Calculated properties

DFT-PBEsol gives tantalum molybdenum nitride (TaMoN₂) (#164) a unit cell volume of 122.6 Å³ and a number of atoms in the cell of 12. DFT (LDA) predicts that D03 Fe3Ga (Fm-3m) has a unit cell volume (16 atoms) of 175.0 Å³ and a volume per atom of 10.94 Å³. HISS gives intermetallic Hf₅Hg (#123) a unit cell volume of 134.0 Å³ and a number of formula units Z of 1. hybrid DFT (HSE06) predicts that AgAsN₂ (#122) has a unit cell volume of 204.0 Å³ and a number of atoms in the cell of 16. DFT-PBEsol gives BaFe2TiO6 (R3) a unit cell volume (hexagonal axes) of 347.5 Å³, a number of formula units Z of 3 and a volume per atom of 11.58 Å³. SOGGA11 gives In2Se (Pn-3m) a unit cell volume (Z = 2) of 372.9 Å³. r2SCAN+SOC predicts that CsRbThSnS4 (P2/m) has a unit cell volume of 246.5 Å³, a number of formula units Z of 1 and a volume per atom of 30.82 Å³. r2SCAN+D3(BJ)-ATM gives lithium indium aluminum sulfide (Li₂InAlS₄) (#121) a unit cell volume (16 atoms) of 331.4 Å³. r2SCAN+rVV10 gives zirconium tantalum oxide (ZrTa₂O₇) (#8) a unit cell volume (60 atoms) of 845.4 Å³. PET-OMat-S (machine-learned potential) gives intermetallic MgLa₆Sn (#123) a unit cell volume of 263.6 Å³, a number of atoms in the cell of 8 and a volume per atom of 32.95 Å³. DFT (r2SCAN) gives Au3Ag2 (Immm) a unit cell volume (10 atoms) of 174.1 Å³. DFT-PBE gives B₆Ba₂H₄O₁₃ (#4) a unit cell volume (Z = 2) of 515.0 Å³. DFT-PBEsol gives hafnium zirconium sulfide (Hf₅ZrS₂) (#5) a unit cell volume of 324.2 Å³ and a number of atoms in the cell of 16. GFN1-xTB (tight binding) gives indium aluminum nitride (In₅AlN₆) (#146) a unit cell volume (hexagonal axes, 36 atoms) of 594.2 Å³. GFN1-xTB (tight binding) gives GeSi (#8) a unit cell volume of 554.2 Å³ and a number of atoms in the cell of 24. PBE+D3(BJ) gives CuO₃S (#11) a unit cell volume (Z = 4) of 242.0 Å³.